With GGA-PBEsol, we obtain for tetragonal Sr2ZrTiO6 (P4/mmm) a volume of the conventional unit cell of 130.3 Å³, a number of atoms in the cell of 10 and a volume per atom of 13.03 Å³.